Computed values

A neutral vacant Ag site (VAg) in tetragonal Zr$_5$AgHg$_2$ (I4/mmm) was studied in DFT (r2SCAN), where its change in total cell magnetization due to one vacancy equals 0.29 μ_B.
A neutral vacant Si site (VSi) in orthorhombic SiC (Pnnm) was studied in DFT (r2SCAN), where its change in total cell magnetization due to one vacancy equals 0.00 μ_B.